Calculated properties

| Formula | Space group | Case | Theory | Remark | Result | measured |
|---|---|---|---|---|---|---|
| B12CsH32K3 | Pmm2 | - | r²SCAN | - | density 1.39 g/cm³; energy above competing phases 58 meV/atom; cohesive energy 3.43 eV/atom | - |
| rock-salt NaBr | Fm-3m | - | SCAN | - | computed band gap 4.99 eV | band gap = 7.5 eV (NaCl structure) |
| Au | - | - | PBE | - | bulk modulus 141 GPa | bulk modulus = 166 GPa (298 K) |
| B1 CGe | - | +3% biaxial strain in the (001) plane | PBEsol | without LO-TO splitting | highest zone-center phonon 372 cm⁻¹ | - |
| CrSi2 | Fddd | - | r²SCAN | - | density 5.18 g/cm³; energy above competing phases 63 meV/atom; cohesive energy 4.48 eV/atom | CrSi2 (C40, P6222): density = 4910 kg/m³ |
| Ba2Fe4O11Sr2 | P4/mmm | - | r²SCAN | - | largest atomic moment 3.53 μB; magnetisation 0.00 T; size of the spin polarisation at Fermi level 0.0 %; lead of parallel spins over the best other order -76.3 meV per magnetic atom | - |
| alpha-Zr | - | -1.2% uniaxial strain along [11-20] | PBEsol | - | electrons' mean free path at 300 K 2.889 nm | - |
| F4K3Na | Pm-3m | - | r²SCAN | - | electronic permittivity 1.91; lowest optical vibration -91 cm⁻¹; highest vibration at Γ, with the longitudinal shift 350 cm⁻¹ | - |
| Ho2O6TiZn | P21/c | - | r²SCAN | - | density 7.97 g/cm³; energy above competing phases 21 meV/atom | - |
| Pt2SiSn | Pmmn | - | r²SCAN | - | computed band gap 0.00 eV | - |
| BrI2In | P1 | - | HSE06 | - | computed least direct gap 2.74 eV | - |
| 3C-CSi | - | -2% uniaxial strain along [110] | GFN1-xTB (tight binding) | doubtful | hole mass (harmonic mean over directions) 0.746 m_e | unstrained CSi (3C, F-43m): hole mass = 0.45 m_e |